{"compound": "Ba2FeH6", "space_group": "#225", "method": "PET-OMat-S (machine-learned potential)", "unit cell volume [Å³]": 495.8, "number of atoms in the cell": 36}
{"compound": "AsLi3O4", "space_group": "#139", "method": "SevenNet-0 (machine-learned potential)", "conventional cell volume (16 atoms) [Å³]": 141.2, "volume per atom [Å³]": 8.826}
{"compound": "BiGeTa6", "space_group": "#129", "method": "DFT (r2SCAN)", "unit-cell volume (Z = 10) [Å³]": 1580}
{"compound": "WNb4", "space_group": "P-1", "method": "MACE-MPA-0 (machine-learned potential)", "unit cell volume [Å³]": 88.78, "number of formula units Z": 1}
{"compound": "Al2NP", "space_group": "P3m1", "method": "PET-OMAD-S (machine-learned potential)", "unit cell volume [Å³]": 119.4, "number of formula units Z": 2, "volume per atom [Å³]": 14.92}
{"compound": "AlHf3Ru4", "space_group": "#47", "method": "DFT (r2SCAN)", "volume of the conventional unit cell [Å³]": 127.9, "number of atoms in the cell": 8, "volume per atom [Å³]": 15.99}
{"compound": "Cs4O4Os", "space_group": "#87", "method": "DFT (r2SCAN)", "cell volume V [Å³]": 444.6, "number of formula units Z": 2, "volume per atom [Å³]": 24.70}
{"compound": "Cl2O2S", "space_group": "#43", "method": "r²SCAN+D4", "conventional cell volume (40 atoms) [Å³]": 852.8}
{"compound": "Cd3S2Te", "space_group": "#156", "method": "PET-OMat-S+D3(BJ) (machine-learned potential)", "unit cell volume [Å³]": 168.8, "number of atoms in the cell": 6, "volume per atom [Å³]": 28.14}
{"compound": "Sc3NiSi3", "space_group": "C2/m", "method": "r²SCAN+rVV10", "conventional cell volume [Å³]": 463.4, "number of atoms in the cell": 28}
{"compound": "Ba2SrZn", "space_group": "#99", "method": "DFT (PBEsol)", "unit cell volume [Å³]": 170.4, "number of formula units Z": 1, "volume per atom [Å³]": 42.59}
{"compound": "AgCoS2", "space_group": "#166", "method": "hybrid DFT (HSE06)", "unit cell volume (hexagonal axes, 12 atoms) [Å³]": 206.6}
{"compound": "S3SeW2", "space_group": "#6", "method": "GFN1-xTB (tight binding)", "remark": "doubtful: it relaxed to a cell whose proportions differ from the given one's by over 8%", "volume of the conventional unit cell [Å³]": 104.0, "number of formula units Z": 1}
{"compound": "GeMn", "space_group": "#191", "method": "PET-OMat-S (machine-learned potential)", "volume of the unit cell (Z = 3) [Å³]": 90.27, "volume per atom [Å³]": 15.05}
{"compound": "CGeSi6Sn4", "space_group": "#1", "method": "DFT (r2SCAN)", "unit cell volume (12 atoms) [Å³]": 269.7}
{"compound": "Ga3HfTi2", "space_group": "#164", "method": "PET-OMat-S (machine-learned potential)", "volume of the conventional unit cell [Å³]": 102.3, "number of atoms in the cell": 6, "volume per atom [Å³]": 17.04}
{"compound": "HfO32Zr15", "space_group": "#1", "method": "DFT (r2SCAN)", "unit cell volume [Å³]": 565.9, "number of formula units Z": 1}
{"compound": "TiNbC2", "space_group": "P4/mmm", "method": "PET-MAD-S 1.6 (machine-learned potential)", "conventional cell volume [Å³]": 43.11, "number of atoms in the cell": 4}
{"compound": "C2La2Te", "space_group": "#12", "method": "DFT (r2SCAN)", "volume of the unit cell (10 atoms) [Å³]": 237.4}
{"compound": "AlNb2", "space_group": "#139", "method": "r²SCAN+SOC", "volume of the unit cell [Å³]": 104.5, "number of formula units Z": 2, "volume per atom [Å³]": 17.42}
{"compound": "MoNi4V", "space_group": "#59", "method": "DFT (LDA)", "unit-cell volume (Z = 2) [Å³]": 133.4}
{"compound": "Pb3Zr2O7", "space_group": "I4/mmm", "method": "MACE-MPA-0 (machine-learned potential)", "conventional cell volume (Z = 2) [Å³]": 375.7}
{"compound": "Al4Co3", "space_group": "#12", "method": "DFT (PBE)", "conventional cell volume (Z = 2) [Å³]": 199.4}
{"compound": "HfMoS2Te2", "space_group": "P-6m2", "method": "rev-vdW-DF2", "volume of the unit cell (Z = 1) [Å³]": 139.8}